First-principles data

[r²SCAN] Y₂ScGe₂ (space group P4/mbm, No. 127): g(E_F) = 0.61 per eV per atom
[r²SCAN] Nb2MoO8 (space group P1), +2.4% biaxial strain in the (001) plane: static dielectric constant ε_0 = 18.4
[a learned potential] SiYON glass (32.2 at.% Si, 3.6 at.% Y, 53.3 at.% O and 10.9 at.% N): mass density ρ_m = 2.661 g cm⁻³, atomic density (N) = 71.933 atoms/nm³, average cation coordination = 4.201
[HISS+SOC] ScPd₂Cu (space group I4/mmm, No. 139): mean atomic volume = 15.3 Å3/atom
[r2SCAN+rVV10 shifted to the HSE06 gap] RbKCeBr₆ (space group P3̄1c, No. 163): ordinary index n_o at 589 nm (E ⊥ c) = 1.87, refractive index for 589 nm light polarised parallel to the c-axis = 1.88
[r²SCAN] CaPt₅Ge₂ (space group Immm, No. 71): unscreened plasma frequency = 3.83 eV, rms band velocity at the Fermi level = 5.59 ×10⁵ m/s, product of resistivity and mean free path = 19.7 ×10⁻¹⁶ Ω m², lowest plasma frequency ω_p = 3.16 eV, largest principal plasma frequency = 4.85 eV, ρλ along the most favorable axis = 12.1 ×10⁻¹⁶ Ω m²
[r2SCAN with spin–orbit coupling] InO (space group I4/mmm, No. 139), electron carriers: Seebeck coefficient (1e+18 cm⁻³ doping, 600 K) = -363 uV/K, Seebeck coefficient (1e+19 cm⁻³ doping, 600 K) = -178 uV/K, Seebeck coefficient (1e+20 cm⁻³ doping, 600 K) = -55 uV/K
[r²SCAN] monoclinic Nb₆C₅ (space group C2/m, No. 12), at T = 600 K: phonon frequency below which 50% of the heat is carried = 139 cm-1, phonon frequency below which 90% of the heat is carried = 219 cm-1